Simulation summary

At the r2SCAN+rVV10 level, rhombohedral Sr6N2Te3 (space group R-3c) shows an average second-order on-site IFC of Sr atoms of 84 N/m, an average second-order on-site IFC of N atoms of 102 N/m and an average second-order on-site IFC of Te atoms of 63 N/m. At the r2SCAN meta-GGA level, trigonal MnNaFr2H6 (space group P-3m1) shows a total magnetic moment per atom of 0.00 Bohr magnetons per atom. At the DFT (PBEsol) level, monoclinic FrBr2 (space group C2/m) shows a lowest zone-center optical phonon frequency (negative if imaginary) of 12.90 cm-1, an average high-frequency dielectric constant of 3.810 and a long-wavelength index of refraction (isotropic average) of 1.952. According to HSE06 hybrid DFT, H at an interstitial site in rhombohedral CdHgSeS (space group R3m) has a (+/0) defect level above the top of the valence band of 0.69 eV and a donor ionization energy (+/0) of 0.00 eV.